Formula  Symmetry  Method  Result
Pt2RhCoLa8  #10  r²SCAN  average La Bader charge 1.06 e; average Co Bader charge -1.91 e; average Rh Bader charge -2.16 e; average Pt Bader charge -2.21 e
Tl2GaCrF6  Pmmn  r²SCAN+U  average Tl Bader charge 0.86 e; average Ga Bader charge 0.93 e; average Cr Bader charge 2.03 e; average F Bader charge -0.78 e
Ti6CP2  #12  r²SCAN  average Ti Bader charge 1.02 e; average C Bader charge -2.09 e; average P Bader charge -2.02 e
Al3Cu2NiTiSc2  #38  r²SCAN  average Sc Bader charge 1.53 e; average Ti Bader charge 1.32 e; average Ni Bader charge -3.09 e; average Cu Bader charge -2.02 e; average Al Bader charge 0.92 e
BiIn2Mg2  #2  r²SCAN+rVV10  average Mg Bader charge 1.37 e; average In Bader charge -0.69 e; average Bi Bader charge -1.35 e
C11H10ClNO3  #4  r²SCAN+rVV10  average C Bader charge 0.32 e; average H Bader charge 0.18 e; average O Bader charge -1.25 e; average N Bader charge -1.35 e; average Cl Bader charge -0.25 e
PtV6Ge  #200  r²SCAN  average V Bader charge 0.62 e; average Pt Bader charge -2.33 e; average Ge Bader charge -1.42 e
MgAgTlCl4  #11  r²SCAN+rVV10  average Tl Bader charge 0.78 e; average Ag Bader charge 0.59 e; average Mg Bader charge 1.72 e; average Cl Bader charge -0.77 e
C2H10Li2N2O8S2  #15  r²SCAN+rVV10  average Li Bader charge 0.90 e; average C Bader charge 0.29 e; average O Bader charge -1.45 e; average N Bader charge -1.15 e; average H Bader charge 0.34 e; average S Bader charge 4.07 e
BiIn2Se  #141  r²SCAN+rVV10  average In Bader charge 0.65 e; average Bi Bader charge -0.36 e; average Se Bader charge -0.94 e
C3H6BrLiN2  #14  r²SCAN+rVV10  average Li Bader charge 0.90 e; average C Bader charge 0.79 e; average N Bader charge -1.39 e; average H Bader charge 0.06 e; average Br Bader charge -0.86 e
Pu2PaRb3S6  #12  r²SCAN+rVV10  average Rb Bader charge 0.79 e; average Pa Bader charge 2.18 e; average Pu Bader charge 1.70 e; average S Bader charge -1.33 e
Nb2PdSn  P21/m  r²SCAN  average Nb Bader charge 0.33 e; average Pd Bader charge -0.79 e; average Sn Bader charge 0.13 e
MgIr2Zn3Si2  P3m1  r²SCAN  average Mg Bader charge 1.62 e; average Ir Bader charge -2.43 e; average Zn Bader charge 0.36 e; average Si Bader charge 1.08 e
CdYbGe  #189  r²SCAN  average Yb Bader charge 1.35 e; average Cd Bader charge -0.09 e; average Ge Bader charge -1.26 e
Y4CO2N  #139  r²SCAN  average Y Bader charge 1.86 e; average C Bader charge -2.31 e; average O Bader charge -1.55 e; average N Bader charge -2.02 e
RbDySe2O8  #147  r²SCAN  average Rb Bader charge 0.91 e; average Dy Bader charge 2.33 e; average Se Bader charge 3.02 e; average O Bader charge -1.16 e
C16H11ClOSe  P-1  r²SCAN+rVV10  average C Bader charge -0.04 e; average H Bader charge 0.07 e; average O Bader charge -1.07 e; average Se Bader charge 1.29 e; average Cl Bader charge -0.26 e
C4H2Cl2O3  #2  r²SCAN+rVV10  average C Bader charge 0.77 e; average H Bader charge 0.39 e; average O Bader charge -1.17 e; average Cl Bader charge -0.16 e
K2CrCO7P  #11  r²SCAN+U  average K Bader charge 0.88 e; average Cr Bader charge 1.93 e; average C Bader charge 2.37 e; average P Bader charge 3.87 e; average O Bader charge -1.42 e
IrCoCa2O6  #14  r²SCAN+U  average Ca Bader charge 1.61 e; average Co Bader charge 1.48 e; average Ir Bader charge 2.22 e; average O Bader charge -1.15 e
Pt3Zr  #194  r²SCAN  average Zr Bader charge 1.95 e; average Pt Bader charge -0.65 e
C6H8CuN6O8  #14  r²SCAN+rVV10  average Cu Bader charge 1.30 e; average C Bader charge 1.11 e; average O Bader charge -0.90 e; average N Bader charge -0.80 e; average H Bader charge 0.50 e
Sc7FeBr12  #148  r²SCAN+rVV10  average Fe Bader charge -2.54 e; average Sc Bader charge 1.60 e; average Br Bader charge -0.72 e